crystal & space group & method & conventional cell volume (Z = 1) [Å³] \\
\hline
alpha-Ta2C & P-3m1 & DFT (PBEsol) & 40.92 \\